DFT results

| crystal | space group | method | result |
|---|---|---|---|
| orthorhombic Al$_7$Ni$_5$Y | Imm2 | r²SCAN | ρ × λ (worst axis) 37.9 ×10⁻¹⁶ Ω m² |
| orthorhombic Cu$_8$Y$_6$P$_8$O$_3$ | C222 | r²SCAN | ρ × λ (worst axis) 133 ×10⁻¹⁶ Ω m² |
| monoclinic Pt$_2$IrBa$_8$ | C2/m | r²SCAN | ρ × λ (worst axis) 47.6 ×10⁻¹⁶ Ω m² |
| orthorhombic Zn$_6$Sr | Pnma | r²SCAN | ρ × λ (worst axis) 36.5 ×10⁻¹⁶ Ω m² |
| MoFe3 | P4/mmm | r²SCAN | ρ × λ (worst axis) 10.7 ×10⁻¹⁶ Ω m²; transport spin polarisation 4 % |
| orthorhombic FeVHf | Imma | r²SCAN | ρ × λ (worst axis) 14.2 ×10⁻¹⁶ Ω m²; transport spin polarisation -9 % |
| tetragonal CoScC$_2$ | P4/nmm | r²SCAN | ρ × λ (worst axis) 38.7 ×10⁻¹⁶ Ω m² |
| ZnRu2O6 | P321 | r²SCAN | ρ × λ (worst axis) 217 ×10⁻¹⁶ Ω m²; transport spin polarisation 1 % |
| orthorhombic SnAu$_2$ | Pnma | r²SCAN | ρ × λ (worst axis) 12.9 ×10⁻¹⁶ Ω m² |
| Mg2Pd2Au | C2/m | r²SCAN | ρ × λ (worst axis) 12.3 ×10⁻¹⁶ Ω m² |
| hexagonal Al$_2$Cu$_3$Zr$_3$ | P6$_3$/mcm | r²SCAN | ρ × λ (worst axis) 26.6 ×10⁻¹⁶ Ω m² |
| tetragonal Pt$_6$PdMo | P4/mmm | r²SCAN | ρ × λ (worst axis) 25.5 ×10⁻¹⁶ Ω m² |
| ErB2C2 | P4/mbm | r²SCAN | ρ × λ (worst axis) 15.5 ×10⁻¹⁶ Ω m² |
| tetragonal PdIr$_3$ | I4/mmm | r²SCAN | ρ × λ (worst axis) 8.85 ×10⁻¹⁶ Ω m² |
| rhombohedral Pd$_2$IrRh | R3m | r²SCAN | ρ × λ (worst axis) 8.46 ×10⁻¹⁶ Ω m² |
| tetragonal ErCo₂B₂ | I4/mmm | r²SCAN | ρ × λ (worst axis) 17.0 ×10⁻¹⁶ Ω m² |
| trigonal Fe$_2$ZrP$_2$ | P$\bar{3}$m1 | r²SCAN | ρ × λ (worst axis) 19.9 ×10⁻¹⁶ Ω m² |
| Sc4Te3Se | Cmmm | r²SCAN | ρ × λ (worst axis) 35.1 ×10⁻¹⁶ Ω m² |
| hexagonal Zn$_3$Cu$_2$NiSc$_3$ | P$\bar{6}$2m | r²SCAN | ρ × λ (worst axis) 15.2 ×10⁻¹⁶ Ω m² |
| tetragonal Al$_2$AuPd$_4$Y | I4/mmm | r²SCAN | ρ × λ (worst axis) 43.0 ×10⁻¹⁶ Ω m² |
| orthorhombic BiY$_3$Te$_2$ | Immm | r2SCAN+rVV10 | ρ × λ (worst axis) 18.7 ×10⁻¹⁶ Ω m² |
| Ca2MgPd4As3 | P-4m2 | r²SCAN | ρ × λ (worst axis) 18.9 ×10⁻¹⁶ Ω m² |
| tetragonal Sn$_3$Ru$_4$Ti | I4/mmm | r²SCAN | ρ × λ (worst axis) 77.7 ×10⁻¹⁶ Ω m² |
| monoclinic In$_5$Co$_2$Zr$_2$Sc$_2$ | P2/m | r²SCAN | ρ × λ (worst axis) 32.8 ×10⁻¹⁶ Ω m² |
| monoclinic FeNiY$_2$O$_6$ | P2$_1$/c | r2SCAN+U | ρ × λ (worst axis) 65.8 ×10⁻¹⁶ Ω m²; transport spin polarisation 100 % |
| rhombohedral In$_2$Ag$_4$MgSr | R$\bar{3}$m | r²SCAN | ρ × λ (worst axis) 20.8 ×10⁻¹⁶ Ω m² |
| hexagonal RuMoP$_2$ | P6$_3$/mmc | r²SCAN | ρ × λ (worst axis) 29.0 ×10⁻¹⁶ Ω m² |
| tetragonal IrRhNiW | I$\bar{4}$m2 | r²SCAN | ρ × λ (worst axis) 11.2 ×10⁻¹⁶ Ω m² |
| monoclinic Y$_4$CSeS$_2$ | P2/m | r²SCAN | ρ × λ (worst axis) 33.4 ×10⁻¹⁶ Ω m² |
| SrPt2In5 | Immm | r²SCAN | ρ × λ (worst axis) 28.1 ×10⁻¹⁶ Ω m² |
| monoclinic Zn$_7$Au$_2$Cu$_2$ | C2/m | r²SCAN | ρ × λ (worst axis) 14.3 ×10⁻¹⁶ Ω m² |
| Hf3Ir5B2 | P4/mbm | r²SCAN | ρ × λ (worst axis) 302 ×10⁻¹⁶ Ω m² |